Calculated properties

We ran r2SCAN on half-Heusler MgPdSb (space group F-43m) and found that its maximum phonon energy is 29 meV.
When L12 MnPt$_3$ (space group Pm$\bar{3}$m) is calculated with PBEsol+DMFT, the maximum long-time d-shell magnetic moment in the paramagnetic phase is 3.960 Bohr magnetons and the max. instantaneous d moment is 4.067 Bohr magnetons.
When the (104) facet of CoSi (space group P2$_1$/c) (non-spin-polarized) is calculated with r2SCAN, the vacuum work function is 4.9 eV. Experimentally, CoSi (P213) has a work function of 4.87 eV (polycrystal).
We ran HSE06 on H$_4$O$_5$Te (space group C2/c) and found that its net magnetic moment μ is 0.0 μB per atom.
When Ag$_6$F$_{14}$Zn$_3$ (space group P3) is calculated with r2SCAN, the N$_V$ (300 K) is 1.2e+21 cm⁻³, the separation of the two highest valence bands in the VBM spin channel is 0.00 eV and the energy spacing ΔE between the α- and β-spin valence-band tops is 0.06 eV.
When an aluminum atom occupying a tin lattice site in AsCd$_2$P$_3$Sn$_2$ (space group C2) is calculated with r2SCAN+rVV10 with HSE06 band edges, the acceptor ionization energy (0/−1) is 0.02 eV and the (0/−1) level's depth below the conduction band minimum is 0.94 eV.
When GdLuO$_3$ (space group Pnma) is calculated with r2SCAN, the elastic tensor component C$_{11}$ is 322 GPa, the elastic tensor component C$_{12}$ is 117 GPa, the elastic tensor component C$_{13}$ is 113 GPa, the elastic tensor component C$_{22}$ is 198 GPa, the elastic tensor component C$_{23}$ is 110 GPa and the elastic tensor component C$_{33}$ is 269 GPa.
When Au$_3$Ba$_2$CaSn$_4$ (space group P$\bar{4}$m2) is calculated with r2SCAN, the D(E$_F$) with spin-orbit interaction is 0.44 per eV per atom.